We ran r²SCAN+rVV10 on Y8Si3Te3Se (space group R-3m) and found that its DOS at the Fermi level (SOC included) is 0.37 per eV per atom.
We ran r²SCAN on orthorhombic SnLaSi (space group Cmcm) and found that its DOS at the Fermi level (SOC included) is 0.43 per eV per atom.
When Au6Zn7 (space group R-3m) is calculated with r²SCAN, the DOS at the Fermi level (SOC included) is 0.24 per eV per atom.
When triclinic PtCa3Ba (space group P-1) is calculated with r²SCAN+rVV10, the DOS at the Fermi level (SOC included) is 0.71 per eV per atom.
When La4Sb3Se (space group P2/c) is calculated with r²SCAN+rVV10, the DOS at the Fermi level (SOC included) is 0.31 per eV per atom.
We ran r²SCAN on tetragonal BiPd5Mn (space group P4/mmm) and found that its DOS at the Fermi level (SOC included) is 0.36 per eV per atom.
When Th7Rh3 (space group P63mc) is calculated with r²SCAN, the DOS at the Fermi level (SOC included) is 1.06 per eV per atom.
When rhombohedral Pt3Mg2Ge (space group R-3m) is calculated with r²SCAN, the DOS at the Fermi level (SOC included) is 0.20 per eV per atom.
When monoclinic Au6AgZr (space group C2/m) is calculated with r²SCAN, the DOS at the Fermi level (SOC included) is 0.38 per eV per atom.
When tetragonal Sn6LaSr (space group P4/mmm) is calculated with r²SCAN, the DOS at the Fermi level (SOC included) is 0.52 per eV per atom.
When tetragonal SnIr5Mg2B2 (space group P4/mbm) is calculated with r²SCAN, the DOS at the Fermi level (SOC included) is 0.13 per eV per atom.
When tetragonal Sn2Pd5LaCa (space group P4/mmm) is calculated with r²SCAN, the DOS at the Fermi level (SOC included) is 0.40 per eV per atom.
When Zr3TaNi2 (space group Fmm2) is calculated with r²SCAN, the DOS at the Fermi level (SOC included) is 0.82 per eV per atom and the atomization energy per atom with SOC is 5.83 eV/atom.
When tetragonal AlInAu2Sr (space group I-4m2) is calculated with r²SCAN, the DOS at the Fermi level (SOC included) is 0.51 per eV per atom.
We ran r²SCAN+rVV10 on K3Cu2HgCl9 (space group C2/m) and found that its DOS at the Fermi level (SOC included) is 0.16 per eV per atom.
We ran r²SCAN on Co4AuSe8 (space group F-43m) and found that its DOS at the Fermi level (SOC included) is 0.57 per eV per atom.
When Ca4Au (space group Fdd2) is calculated with r²SCAN, the DOS at the Fermi level (SOC included) is 0.71 per eV per atom.
We ran r²SCAN+rVV10 on monoclinic Sn2KBr6 (space group C2/m) and found that its DOS at the Fermi level (SOC included) is 0.13 per eV per atom.
When monoclinic CoHf2 (space group C2/m) is calculated with r²SCAN, the DOS at the Fermi level (SOC included) is 0.74 per eV per atom and the atomization energy per atom with SOC is 5.76 eV/atom.
We ran r²SCAN on monoclinic Rh3Sb2Te2 (space group P2_1/c) and found that its DOS at the Fermi level (SOC included) is 0.40 per eV per atom.
When monoclinic Ba4Se2IBr (space group P2/m) is calculated with r²SCAN+rVV10, the DOS at the Fermi level (SOC included) is 0.46 per eV per atom.
When monoclinic Sn2AlAu3 (space group Pm) is calculated with r²SCAN, the DOS at the Fermi level (SOC included) is 0.40 per eV per atom.
We ran r²SCAN on orthorhombic Pd6Sr3Sb5 (space group Pmmn) and found that its DOS at the Fermi level (SOC included) is 0.41 per eV per atom.
When La4Ir2Pd (space group C2/m) is calculated with r²SCAN, the DOS at the Fermi level (SOC included) is 0.82 per eV per atom.